Calculated properties

r2SCAN meta-GGA run on rhombohedral Fe7Ga3 (R-3m), (0001) surface, slab: large finished: r2SCAN-calculated adsorption energy E_ads for COOH = -1.11 eV, r2SCAN-calculated adsorption energy E_ads for HCOO = -2.36 eV, COOH adsorption energy minus HCOO adsorption energy with the r2SCAN meta-GGA functional = 1.251 eV
r²SCAN+rVV10 run on rhombohedral CrTi3Se8 (R-3m) finished: mean Cr Bader volume = 10.3 Å^3, mean Ti Bader volume = 9.4 Å^3, mean Se Bader volume = 28.5 Å^3
MS1 run on tetragonal Fe4AlSi3 (P4/mmm), V_Al[0] defect, 32-atom cell, from the pure elements (remark: doubtful: it includes the strain energy of another functional's geometry) finished: formation energy = 3.43 eV
r2SCAN meta-GGA run on tetragonal Ba2IrO4 (I4_1/acd), (001) surface, O termination above Ba finished: electron work function = 1.91 eV
r2SCAN meta-GGA run on NbAs (I41md) finished: mean coefficient of linear thermal expansion at 100 K = 3.5 ×10⁻⁶ K⁻¹, mean coefficient of linear thermal expansion at 200 K = 5.8 ×10⁻⁶ K⁻¹, mean coefficient of linear thermal expansion at 300 K = 6.5 ×10⁻⁶ K⁻¹, mean coefficient of linear thermal expansion at 400 K = 6.8 ×10⁻⁶ K⁻¹, mean coefficient of linear thermal expansion at 500 K = 6.9 ×10⁻⁶ K⁻¹, mean coefficient of linear thermal expansion at 700 K = 7.1 ×10⁻⁶ K⁻¹
r2SCAN meta-GGA run on rhombohedral Li7TaO6 (R3), at 300 K finished: median mean free path of heat carriers = 27 nm, median v_g (heat carriers) = 3.5 km s⁻¹, median lifetime of heat-carrying phonons = 6.5 ps
r2SCAN meta-GGA run on tetragonal VFe6Sn (P4/mmm), 119Sn Mössbauer resonance finished: Sn isomer shift relative to CaSnO3 or SnO2 = 1.32 mm/s, tin quadrupole splitting Δ = -0.10 mm/s, electric field gradient (EFG) V_zz at tin nuclei = 1.16 ×10²¹ V/m², Sn-site field-gradient asymmetry parameter = 0.00
PET-MAD-S 1.6 (machine-learned potential) run on tetragonal Mg3Zn2Sn (P4/mmm) finished: heat of formation = -0.08 eV/atom
r2SCAN meta-GGA run on Ni2AgZn (P4/mmm) finished: electronic density of states near the Fermi level (within about 0.2 eV) = 0.396 states/eV per atom, Fermi-surface average of v_F = 5.002 10⁵ m/s
r²SCAN+U run on rhombohedral Cr2W3O12 (R-3) finished: m_h* (ab plane) = 48 m_e, effective hole mass along the crystallographic c axis = 40 m_e
MS0 run on trigonal Ga2AlP2As (P3m1), +1.2% biaxial strain in the (0001) plane finished: volume per atom = 21.6 A^3/atom
r²SCAN with spin–orbit coupling run on orthorhombic Mg2WO5 (Cmcm), n-type carriers finished: peak τ-scaled power factor σS²/τ at 300 K = 5.4 ×10¹⁰ W/(m K² s), peak τ-scaled power factor σS²/τ at 600 K = 12 ×10¹⁰ W/(m K² s), peak τ-scaled power factor σS²/τ at 900 K = 20 ×10¹⁰ W/(m K² s)
r2SCAN meta-GGA run on trigonal LiAgPuF6 (P-31c) finished: heat of formation = -3.06 eV/atom
r2SCAN meta-GGA run on hexagonal Sc3NiAu2Zn3 (P-62m) finished: ⟨q_Bader⟩(Sc) = 1.63 e, ⟨q_Bader⟩(Ni) = -0.98 e, ⟨q_Bader⟩(Au) = -1.73 e, ⟨q_Bader⟩(Zn) = -0.15 e
r2SCAN meta-GGA run on tetragonal YThAu2InSn (P-4m2) finished: heat of formation = -0.84 eV/atom
r2SCAN meta-GGA run on cubic Cm2Sn2O7 (Fd-3m) finished: M_tot = 0.00 μB per formula unit
r2SCAN meta-GGA run on CaAu2F8 (I422), at 300 K finished: upper cut-off frequency enclosing 50% of the integrated spectral thermal conductivity κ(ω) for 100 nm grains = 44 cm^-1, upper cut-off frequency enclosing 90% of the integrated spectral thermal conductivity κ(ω) for 100 nm grains = 150 cm^-1
DFT (PBEsol) run on monoclinic Sc5S7 (C2/m) finished: bulk modulus = 92 GPa
r²SCAN+rVV10 with HSE06 band edges run on AgScSe2 (10-12) covered by CaMg2Sb2 (0001) finished: valence-band offset (CaMg2Sb2 minus AgScSe2) = 0.62 eV, conduction-band offset (CaMg2Sb2 minus AgScSe2) = 0.44 eV
r2SCAN meta-GGA run on monoclinic Ba6O5F (C2/m) finished: hyperbolic bandwidth = 0.00 eV, average interband ε₂ between 800 and 2500 nm = 0.19
r2SCAN meta-GGA run on cubic Nb3Cr3N (Fd-3m) finished: niobium 4d density of states at the Fermi energy per eV per niobium atom = 0.61, chromium 3d density of states at the Fermi energy per eV per chromium atom = 0.87, nitrogen 2p density of states at the Fermi energy per eV per nitrogen atom = 0.060
HSE06 with spin–orbit coupling run on Si0.59375Ge0.375Sn0.03125/Ge interface, (001) orientation, at the in-plane lattice constant of Ge finished: conduction-band offset (Ge minus Si0.59375Ge0.375Sn0.03125) = 0.390 eV, valence-band offset (Si0.59375Ge0.375Sn0.03125 minus Ge) = -0.326 eV, calculated E_g(Si0.59375Ge0.375Sn0.03125) = 0.652 eV, calculated E_g(Ge) = 0.716 eV
r2SCAN meta-GGA run on Sc4Ir2Au (R-3m) finished: elastic shear modulus = 48.7 GPa, Young's modulus E = 130 GPa, Poisson's ratio ν = 0.33, density ρ = 9.39 g cm⁻³, bulk modulus B = 127 GPa, universal anisotropic index = 0.39
r²SCAN+rVV10 run on tetragonal BaGaAlS4 (P4/nbm), at 600 K finished: a-axis lattice thermal conductivity of a single 100 nm grain = 1.0 W/(m·K), b-axis lattice thermal conductivity of a single 100 nm grain = 1.0 W/(m·K), lattice thermal conductivity along the c axis within a single 100 nm grain = 3.2 W/(m·K)